With HSE06, we obtain for N2SiZn (space group P-42c) a net magnetic moment per f.u. of 0.00 Bohr magnetons. With r²SCAN+U, we obtain for Ca3Mn(SO4)2(OH)6·3H2O (space group P63/mmc) a net magnetic moment per f.u. of 0.00 Bohr magnetons. With r²SCAN+rVV10, we obtain for C10H18Cl4CuN4 (space group P-1) a net magnetic moment per f.u. of 1.00 Bohr magnetons. With r²SCAN+rVV10, we obtain for MgHgTe2 (space group I-42d) a net magnetic moment per f.u. of 0.00 Bohr magnetons. Calculations on AgAlIn2Te4 (space group P3m1) with r2SCAN yield a net magnetic moment per f.u. of 0.00 Bohr magnetons. Calculations on F11Fe10O9 (space group Pm) with r²SCAN+U yield a net magnetic moment per f.u. of 1.00 Bohr magnetons. With PBE, we obtain for CuMnTe2 (space group P4/mmm) (remark: another spin order may be lower) a net magnetic moment per f.u. of 4.07 Bohr magnetons. With PBEsol, we obtain for BaCaMn2O6 (space group P-6m2) (remark: not the ground state) a net magnetic moment per f.u. of 6.00 Bohr magnetons. With AM05, we obtain for Fe4HfRu (space group F-43m) (remark: another spin order may be lower) a net magnetic moment per f.u. of 9.97 Bohr magnetons. Calculations on Al4Cd5S11 (space group C2) with r²SCAN+rVV10 yield a net magnetic moment per f.u. of 0.00 Bohr magnetons. With r2SCAN, we obtain for In2Bi (space group P63/mmc) a net magnetic moment per f.u. of 0.00 Bohr magnetons. With PBEsol, we obtain for CrHf4N6Nb (space group P-3m1) (remark: another spin order may be lower) a net magnetic moment per f.u. of 1.82 Bohr magnetons. Calculations on NiO3Sb (space group R-3) with r²SCAN+U yield a net magnetic moment per f.u. of 0.00 Bohr magnetons. Calculations on CrF4Sr (space group I4/mcm) with r²SCAN+U yield a net magnetic moment per f.u. of 4.00 Bohr magnetons. Calculations on B2GaTi2 (space group P-6m2) with r2SCAN yield a net magnetic moment per f.u. of 0.00 Bohr magnetons. Calculations on cubic Laves phase Co2Sc with PBE yield a net magnetic moment per f.u. of 1.8 Bohr magnetons. With r²SCAN+rVV10, we obtain for Hf5Bi4 (space group I4/m) a net magnetic moment per f.u. of 1.93 Bohr magnetons. With r2SCAN, we obtain for CrMn2NbO6 (space group R3) a net magnetic moment per f.u. of 0.00 Bohr magnetons. Calculations on Ge3O8Pt (space group P-421m) with r2SCAN yield a net magnetic moment per f.u. of 0.00 Bohr magnetons. With r2SCAN, we obtain for P2S6Zn2 (space group R-3) a net magnetic moment per f.u. of 0.00 Bohr magnetons. Calculations on F6LuRb2Tl (space group P21) with HSE06 yield a net magnetic moment per f.u. of 0.00 Bohr magnetons. Calculations on Ge3Mn5 (space group I4/mcm) with r2SCAN yield a net magnetic moment per f.u. of 0.00 Bohr magnetons. With r2SCAN, we obtain for CuO6Ru2 (space group P42/mnm) a net magnetic moment per f.u. of 0.00 Bohr magnetons. Calculations on O6PbV2 (space group R3) with r2SCAN yield a net magnetic moment per f.u. of 0.00 Bohr magnetons. Calculations on Cs4O5Te (space group I4) with HSE06 yield a net magnetic moment per f.u. of 0.00 Bohr magnetons. With LDA, we obtain for Mn2CoPd (space group P4/mmm) a net magnetic moment per f.u. of 9.03 Bohr magnetons. Calculations on AgGdO (space group P4/nmm) with LDA (remark: another spin order may be lower) yield a net magnetic moment per f.u. of 6.96 Bohr magnetons. Calculations on A-site-ordered perovskite Cu3O12V4Y with PBEsol yield a net magnetic moment per f.u. of 0.57 Bohr magnetons. With PBE, we obtain for CrOCl (space group Pmmn) (remark: in its own antiferromagnetic order) a net magnetic moment per f.u. of 0.00 Bohr magnetons. Calculations on Ca3Cu8O11 (space group Pmmn) with r²SCAN+U+rVV10 yield a net magnetic moment per f.u. of 0.00 Bohr magnetons. Calculations on Co2O5Sr2 (space group Cc) with r²SCAN+U yield a net magnetic moment per f.u. of 0.00 Bohr magnetons. With r2SCAN, we obtain for B2GaNi7 (space group I4/mmm) a net magnetic moment per f.u. of 0.38 Bohr magnetons.